| crystal | space group | theory | volume of the conventional unit cell [Å³] | number of formula units Z |
|---|---|---|---|---|
| CsTmCdTe3 | Cmcm, no. 63 | PBEsol | 856.6 | 4 |